DFT results

- GeSi15F64 (P-43m): r2SCAN magnetic moment 0.0 μB per atom
- TiWMoCo (Imm2): HSE06 magnetic moment 0.4 μB per atom
- Ti6CN3 (P21/m): r2SCAN magnetic moment 0.0 μB per atom
- MgCdS2 (P-4m2): HSE06 magnetic moment 0.0 μB per atom
- Ti2Cu3 (I4/mmm), -1% biaxial strain in the (001) plane: r2SCAN magnetic moment 0.3 μB per atom
- TiVCu4In2 (P4/mmm): r2SCAN magnetic moment 0.0 μB per atom
- MgMnO4 (Cmcm): r2SCAN+U magnetic moment 0.2 μB per atom